Calculations on cubic CoRh2Se4 in Fd-3m, No. 227 with DFT (PBEsol) yield a unit cell volume (56 atoms) of 1005 Å³ and a volume per atom of 17.95 Å³.
With rev-vdW-DF2, we obtain for ZrPtCoAl in F-43m (remark: not the ground state) a unit cell volume (Z = 4) of 247.8 Å³ and a volume per atom of 15.49 Å³.